Calculated properties

| compound | symmetry | method | remark | result |
|---|---|---|---|---|
| WTaMo₄ intermetallic | No. 65 | DFT (r2SCAN) | - | cell volume 192.0 Å³; number of formula units Z 2 |
| indium fluoride InF₃ | No. 167 | r2SCAN+rVV10 | - | unit-cell volume (hexagonal axes, Z = 6) 334.8 Å³ |
| Ca₄NAsTe | No. 63 | DFT-LDA | - | cell volume V 654.2 Å³; number of formula units Z 4 |
| LaFe intermetallic | No. 166 | DFT (r2SCAN) | doubtful: it relaxed to a cell whose proportions differ from the given one's by over 8% | unit cell volume (hexagonal axes) 329.1 Å³; number of formula units Z 6; volume per atom 27.43 Å³ |
| hexagonal-diamond Ge | No. 194 | DFT (PBEsol) | - | cell volume V 91.16 Å³; number of atoms in the cell 4; volume per atom 22.79 Å³ |
| GaBiI | P-3m1 | PBE+D3(BJ) | - | unit cell volume 183.3 Å³; number of atoms in the cell 6 |
| gadolinium yttrium oxide GdYO₃ | No. 62 | DFT (r2SCAN) | - | unit-cell volume (Z = 4) 287.2 Å³ |
| sodium cerium copper fluoride Na₂CeCuF₈ | No. 2 | r2SCAN+U | - | conventional cell volume (12 atoms) 160.3 Å³ |